[r²SCAN with spin–orbit coupling] Ca1 N2 Zn2 (P-3m1): thermopower S (undoped, a direction, 600 K) = -525 μV K⁻¹, thermopower S (undoped, a direction, 900 K) = -341 μV K⁻¹, undoped c-axis Seebeck coefficient at 600 K = -761 μV K⁻¹, undoped c-axis Seebeck coefficient at 900 K = -488 μV K⁻¹